DFT results

At the r²SCAN level, hexagonal HfFeSi (space group P-62m) shows a states at Fermi level with spin-orbit coupling of 0.37 per eV per atom and a cohesive energy with spin-orbit coupling of 5.76 eV/atom.